Crystal & Symmetry & Case & Method & Remark & Result \\
\hline
SrHfAu2 & P4/mmm & - & hybrid DFT (HSE06) & without LO-TO splitting & top zone-centre optical mode 133 cm⁻¹ \\
CuIn2Se4 & I-4 & - & DFT (r2SCAN) & - & volume per atom 26 Å^3/atom \\
Ta2NbO7F & Cmmm & n-type conduction & r2SCAN with spin–orbit coupling & - & peak thermoelectric power factor per relaxation time at 300 K for a thermopower magnitude of 100 μV/K or more 11 ×10¹⁰ W/(m K² s) \\
RaBe2Si2O7 & Pmn21 & - & r2SCAN shifted to the HSE06 gap & - & long-wavelength refractive index 1.69; ion-clamped dielectric constant 2.84; real refractive index (589 nm) 1.70; optical birefringence (λ → ∞) 0.012; birefringence Δn at 589 nm 0.013; Abbe number (νd) 80 \\
Rh2B & Pnnm & - & DFT (r2SCAN) & - & E_f -0.3 eV per atom \\
HfMnCuRh & F-43m & - & hybrid DFT (HSE06) & - & compression modulus 146 GPa \\
BaLu2Te4 & Pnma & absolute temperature 300 K & r2SCAN+rVV10 & - & v_median of heat carriers along the axis of smallest κ 1.2 km/s; median phonon lifetime (heat-carrying modes, minimum-κ direction) 19 ps \\
CsK2BAs2 & C2/c & - & r2SCAN+rVV10 & - & me* along b 0.40 m_e; electron effective mass at 9° from the normal to the ab plane 0.50 m_e; electron effective mass at 9° from the a axis 0.62 m_e \\
Ba3S4I2 & C2/c & small electron polaron & r2SCAN+rVV10 & - & polaron self-trapping energy 1.12 eV; level position below the CBM 2.29 eV; lattice distortion energy 1.17 eV \\
CrFeCo14 & P4/mmm & - & DFT (r2SCAN) & - & electronic DOS at the Fermi energy 0.65 per eV per atom \\
Ca2Ir2Ge2C & C2/m & - & DFT (r2SCAN) & - & reflectivity (450 nm) 42 %; reflectivity (550 nm) 39 %; reflectivity (633 nm) 41 %; reflectivity (650 nm) 41 % \\
Cu2(PO4)F & C2/c & - & r2SCAN+U+rVV10 & - & shear modulus μ 59 GPa; elastic modulus (E) 155 GPa \\